Calculated properties

When PtZr5 [Cmmm] is calculated with DFT-PBEsol, the volume of the conventional unit cell is 246.1 Å³ and the number of atoms in the cell is 12. We ran DFT (r2SCAN) on chalcopyrite AgAlSe2 [I-42d] and found that its volume of the conventional unit cell is 393.8 Å³, its number of formula units Z is 4 and its volume per atom is 24.61 Å³.